{"formula": "CdGePBi", "sg": "I212121", "xc": "HSE06", "unit cell volume (Z = 4) [Å³]": 446.5, "volume per atom [Å³]": 27.91}
{"formula": "TaGeSi", "sg": "P3₂12", "xc": "r2SCAN", "unit cell volume [Å³]": 136.8, "number of atoms in the cell": 9}